## AlCuAgPt (space group F-43m)
DFT-PBEsol results
volume of the conventional unit cell: 231.4 Å³
number of atoms in the cell: 16

## Cu2Al2Te3S (space group C2)
DFT-PBEsol results
volume of the conventional unit cell: 389.3 Å³
number of formula units Z: 2